DFT results

Calculations on Ba$_{4}$Br$_{2}$PtS in P2/m, No. 10 with r²SCAN+rVV10 yield a main component V$_{zz}$ of the EFG tensor at S of 1.19 ×10²¹ V/m², a η of the EFG at S of 0.27, a size of the S NMR quadrupolar coupling C$_{Q}$ of 2.00 MHz and a highest pure quadrupole resonance frequency of sulfur of 1.01 MHz. With r2SCAN, we obtain for Ga$_{9}$InZn$_{2}$ in P6/mmm, No. 191 a main component V$_{zz}$ of the EFG tensor at Zn of 3.73 ×10²¹ V/m², a η of the EFG at Zn of 0.00, a size of the Zn NMR quadrupolar coupling C$_{Q}$ of 11.0 MHz, a highest pure quadrupole resonance frequency of zinc of 3.30 MHz, a main component V$_{zz}$ of the EFG tensor at In of 2.41 ×10²¹ V/m² and a η of the EFG at In of 0.00. Calculations on Cu$_{5}$Ga$_{2}$Mg in P4/mmm, No. 123 with r2SCAN yield a main component V$_{zz}$ of the EFG tensor at Mg of -0.26 ×10²¹ V/m², a η of the EFG at Mg of 0.00, a size of the Mg NMR quadrupolar coupling C$_{Q}$ of 1.23 MHz and a highest pure quadrupole resonance frequency of magnesium of 0.370 MHz. Calculations on Al$_{2}$GaGe$_{2}$RuSc$_{3}$ in Amm2, No. 38 with r2SCAN yield a main component V$_{zz}$ of the EFG tensor at Ru of 1.56 ×10²¹ V/m², a η of the EFG at Ru of 0.90, a size of the Ru NMR quadrupolar coupling C$_{Q}$ of 17.3 MHz, a highest pure quadrupole resonance frequency of ruthenium of 4.67 MHz, a main component V$_{zz}$ of the EFG tensor at Ga of -9.78 ×10²¹ V/m² and a η of the EFG at Ga of 0.46. Calculations on KNa2CuF8 in P-1 with r2SCAN yield a main component V$_{zz}$ of the EFG tensor at K of 1.47 ×10²¹ V/m², a η of the EFG at K of 0.34, a size of the K NMR quadrupolar coupling C$_{Q}$ of 2.14 MHz, a highest pure quadrupole resonance frequency of potassium of 1.09 MHz, a main component V$_{zz}$ of the EFG tensor at Na of -0.97 ×10²¹ V/m² and a η of the EFG at Na of 0.85. With r2SCAN, we obtain for CaY2Ag3In3 in Amm2 a main component V$_{zz}$ of the EFG tensor at Ca of -0.91 ×10²¹ V/m², a η of the EFG at Ca of 0.05, a size of the Ca NMR quadrupolar coupling C$_{Q}$ of 0.899 MHz, a highest pure quadrupole resonance frequency of calcium of 0.193 MHz, a main component V$_{zz}$ of the EFG tensor at Y of 1.60 ×10²¹ V/m² and a η of the EFG at Y of 0.18. Calculations on C$_{3}$Nb$_{4}$Y$_{2}$Zn$_{3}$ in C2/c, No. 15 with r2SCAN yield a main component V$_{zz}$ of the EFG tensor at Y of 7.95 ×10²¹ V/m² and a η of the EFG at Y of 0.18. With r2SCAN, we obtain for MgZr2TiN in P4/mmm a main component V$_{zz}$ of the EFG tensor at N of -1.98 ×10²¹ V/m², a η of the EFG at N of 0.00, a size of the N NMR quadrupolar coupling C$_{Q}$ of 0.979 MHz and a highest pure quadrupole resonance frequency of nitrogen of 0.734 MHz. Calculations on CInRuSc$_{2}$ in P4/mmm, No. 123 with r2SCAN yield a main component V$_{zz}$ of the EFG tensor at C of -2.22 ×10²¹ V/m² and a η of the EFG at C of 0.00. With r2SCAN, we obtain for Ca$_{2}$H$_{6}$Pd in I4/mmm, No. 139 a main component V$_{zz}$ of the EFG tensor at Ca of 0.36 ×10²¹ V/m², a η of the EFG at Ca of 0.00, a size of the Ca NMR quadrupolar coupling C$_{Q}$ of 0.352 MHz, a highest pure quadrupole resonance frequency of calcium of 0.075 MHz, a main component V$_{zz}$ of the EFG tensor at Pd of -8.34 ×10²¹ V/m² and a η of the EFG at Pd of 0.00. With r2SCAN, we obtain for AgIn$_{3}$Zr$_{12}$ in P4/mmm, No. 123 a main component V$_{zz}$ of the EFG tensor at Ag of -0.40 ×10²¹ V/m² and a η of the EFG at Ag of 0.00. Calculations on VNi in Pmma with r2SCAN yield a main component V$_{zz}$ of the EFG tensor at V of -0.99 ×10²¹ V/m², a η of the EFG at V of 0.68, a size of the V NMR quadrupolar coupling C$_{Q}$ of 1.25 MHz, a highest pure quadrupole resonance frequency of vanadium of 0.254 MHz, a main component V$_{zz}$ of the EFG tensor at Ni of -0.76 ×10²¹ V/m² and a η of the EFG at Ni of 0.91.